According to DFT-r2SCAN, Cr23C6-type Hf$_{3}$Ni$_{20}$B$_{6}$ (remark: without LO-TO splitting) has a top zone-centre optical mode of 535 1/cm.